Computed values

Compound	Space group	Functional	Result
intermetallic Ba2AgIn3Al4	P-4m2	r2SCAN	electrons per atom (filled shells, In 5p) 2.5; band centre from the Fermi level (filled shells, In 5p) -2.73 eV; electrons per atom (filled shells, Al 3p) 2.3; band centre from the Fermi level (filled shells, Al 3p) -2.70 eV
ordered Hg0.5Cd0.5Te	P-4m2	r2SCAN+rVV10	electrons per atom (filled shells, Hg 5d) 10; band centre from the valence band top (filled shells, Hg 5d) -6.83 eV; electrons per atom (filled shells, Cd 4d) 10; band centre from the valence band top (filled shells, Cd 4d) -8.52 eV; electrons per atom (filled shells, Te 5s) 1.9; band centre from the valence band top (filled shells, Te 5s) -11.10 eV
NaScGeTe3	P21/m	r2SCAN+rVV10	electrons per atom (filled shells, Sc 3d) 1.7; band centre from the valence band top (filled shells, Sc 3d) -2.37 eV; electrons per atom (filled shells, Ge 4s) 1.7; band centre from the valence band top (filled shells, Ge 4s) -7.89 eV; electrons per atom (filled shells, Ge 4p) 2.4; electrons per atom (filled shells, Te 5s) 1.8
intermetallic SrPt2Zn5	Immm	r2SCAN	electrons per atom (filled shells, Pt 5d) 9.4; band centre from the Fermi level (filled shells, Pt 5d) -3.41 eV; electrons per atom (filled shells, Zn 3d) 10; band centre from the Fermi level (filled shells, Zn 3d) -7.36 eV
CuAl2Si2O7F2	Pnma	r2SCAN+U	electrons per atom (filled shells, O 2p) 5.2; band centre from the valence band top (filled shells, O 2p) -3.00 eV; electrons per atom (filled shells, F 2p) 5.7; band centre from the valence band top (filled shells, F 2p) -4.07 eV
Cs3PbHg2Cl9 (cesium lead mercury chloride)	P-3m1	r2SCAN+rVV10	electrons per atom (filled shells, Cs 5p) 6.0; band centre from the valence band top (filled shells, Cs 5p) -7.40 eV; electrons per atom (filled shells, Pb 6s) 1.9; band centre from the valence band top (filled shells, Pb 6s) -6.51 eV; electrons per atom (filled shells, Pb 6p) 1.3; electrons per atom (filled shells, Hg 5d) 10
MgInSb (magnesium indium antimonide)	Pnma	r2SCAN+rVV10	electrons per atom (filled shells, In 5s) 1.6; band centre from the valence band top (filled shells, In 5s) -4.45 eV; electrons per atom (filled shells, In 5p) 1.7; electrons per atom (filled shells, Sb 5s) 1.7; band centre from the valence band top (filled shells, Sb 5s) -9.47 eV; electrons per atom (filled shells, Sb 5p) 4.3
CsKSnI4 (cesium potassium tin iodide)	I4mm	r2SCAN+rVV10	electrons per atom (filled shells, Sn 5p) 1.8; electrons per atom (filled shells, I 5p) 5.5; band centre from the valence band top (filled shells, I 5p) -2.59 eV
Ti3NiGa2C (titanium nickel gallium carbide)	Fd-3m	r2SCAN	electrons per atom (filled shells, Ga 4p) 2.6; band centre from the Fermi level (filled shells, Ga 4p) -3.25 eV; electrons per atom (filled shells, C 2p) 3.4; band centre from the Fermi level (filled shells, C 2p) -3.39 eV
CsBaVS4 (cesium barium vanadium sulfide)	P21/m	r2SCAN+rVV10	electrons per atom (filled shells, S 3p) 4.8; band centre from the valence band top (filled shells, S 3p) -1.82 eV
Nd2WO6	C2/c	r2SCAN	electrons per atom (filled shells, Nd 5d) 1.2; band centre from the valence band top (filled shells, Nd 5d) -2.80 eV; electrons per atom (filled shells, W 5d) 3.1; band centre from the valence band top (filled shells, W 5d) -4.80 eV; electrons per atom (filled shells, O 2p) 4.8; band centre from the valence band top (filled shells, O 2p) -2.58 eV
La6SnP2Te3	C2/m	r2SCAN+rVV10	electrons per atom (filled shells, La 5d) 2.0; electrons per atom (filled shells, La 4f) 0.2; band centre from the Fermi level (filled shells, La 4f) -2.08 eV; electrons per atom (filled shells, Sn 5s) 1.3; band centre from the Fermi level (filled shells, Sn 5s) -6.81 eV; electrons per atom (filled shells, Sn 5p) 3.0
LiGaBr4 (lithium gallium bromide)	P21/c	r2SCAN+rVV10	electrons per atom (filled shells, Ga 4s) 1.0; band centre from the valence band top (filled shells, Ga 4s) -6.89 eV; electrons per atom (filled shells, Ga 4p) 1.6; electrons per atom (filled shells, Br 4p) 5.4; band centre from the valence band top (filled shells, Br 4p) -1.38 eV
Cs3Rb2NaCl6 (cesium rubidium sodium chloride)	C2/m	r2SCAN+rVV10	electrons per atom (filled shells, Cs 5p) 6.0; band centre from the valence band top (filled shells, Cs 5p) -5.99 eV; electrons per atom (filled shells, Rb 4p) 6.0; band centre from the valence band top (filled shells, Rb 4p) -8.17 eV; electrons per atom (filled shells, Cl 3p) 5.8; band centre from the valence band top (filled shells, Cl 3p) -0.37 eV
RbLaGe(CN2)4	I-4	r2SCAN	electrons per atom (filled shells, N 2p) 3.9; band centre from the valence band top (filled shells, N 2p) -3.00 eV
Y3Zn3Ge (yttrium zinc germanide)	Imm2	r2SCAN	electrons per atom (filled shells, Y 4d) 2.3; band centre from the Fermi level (filled shells, Y 4d) -1.65 eV; electrons per atom (filled shells, Zn 3d) 9.9; band centre from the Fermi level (filled shells, Zn 3d) -7.31 eV; electrons per atom (filled shells, Ge 4s) 1.5; band centre from the Fermi level (filled shells, Ge 4s) -8.80 eV